First-principles data

crystal & space group & system & method & remark & result \\
\hline
MgGa4O7 & C2/c & substitutional Cl on the O site (Cl_O), site 8f at 0.1 0.24 0.61 & r2SCAN with HSE06 band edges & - & transition level (+1/-1) above Ev 4.12 eV; transition level (+1/-1) below Ec 0.38 eV \\
gamma-lithium orthovanadate & - & - & r2SCAN meta-GGA & - & highest polar LO phonon frequency 954 1/cm \\
Ca4MgTe5 & Immm & +1% biaxial strain in the (001) plane & mBJ & - & calculated Eg 2.2 eV \\
MnNi6Cu & Fm-3m & - & r2SCAN meta-GGA & - & elastic shear modulus 84 GPa; Young's modulus of elasticity 221 GPa \\
Hf5MnSb2 & I4/mcm & - & r2SCAN meta-GGA & - & PDOS(EF) of hafnium 5d orbitals per eV per atom of Hf 0.89; PDOS(EF) of manganese 3d orbitals per eV per atom of Mn 0.70; PDOS(EF) of antimony 5s orbitals per eV per atom of Sb 0.016; PDOS(EF) of antimony 5p orbitals per eV per atom of Sb 0.097 \\
CeCr3(BO3)4 & R32 & - & r2SCAN+U & - & splitting between the top valence band and the next same-spin band 1.47 eV; absolute VBM↑–VBM↓ separation 2.26 eV \\
ZnCm6Si2S14 & P3 & - & r2SCAN meta-GGA & - & Cm-site μ_spin magnitude (incl. SO coupling) 6.53 μB \\
Cs3TlMg2Cl9 & P-3m1 & - & r2SCAN+rVV10 & - & ΔEf -2.1 eV atom⁻¹ \\
W2V2CN3 & Pm & - & PET-MAD-S 1.6 (machine-learned potential) & - & ΔEf -0.5 eV atom⁻¹ \\
Sc2Sn & Pnma & - & r2SCAN meta-GGA & - & shortest Sc–Sn bond length 2.97 Å \\
melilite-type Sr2ZnGe2O7 & - & - & r2SCAN meta-GGA & without LO-TO splitting & top zone-centre optical mode 853 1/cm \\
Sc3InS & Pm-3m & - & r2SCAN meta-GGA & - & ħω_p 2.89 eV; root-mean-square Fermi velocity 3.81 ×10⁵ m/s; bulk resistivity × electron mean free path 23.0 ×10⁻¹⁶ Ω m² \\
ZnSnF6 (zinc hexafluorostannate) & R-3 & - & DFT (PBEsol) & - & ΔEf -2.4 eV atom⁻¹ \\
Cs4LiPu3O12 & I4/m & - & r2SCAN+U & - & ΔEf -2.4 eV atom⁻¹ \\
BaAl2GaSi & I4mm & - & HSE06 hybrid DFT & - & DOS near EF (about ±0.4 eV) 0.343 states/eV per atom; highest phonon frequency at q = 0 for the cell used in the calculation 317.8 1/cm \\
LiLa2VO6 & P-1 & holes & r2SCAN with spin–orbit coupling & - & maximum power factor divided by relaxation time at room temperature 20 ×10¹⁰ W/(m K² s); maximum power factor divided by relaxation time at 600 K 30 ×10¹⁰ W/(m K² s); maximum power factor divided by relaxation time at 900 K 32 ×10¹⁰ W/(m K² s) \\